r2SCAN predicts that Ca15Ti15Tc2O48 (P1) (remark: the magnetic order is undecided) has a total magnetic moment per formula unit of 2.00 μB.
r2SCAN predicts that pyrochlore europium hafnate has a total magnetic moment per formula unit of 12.00 μB.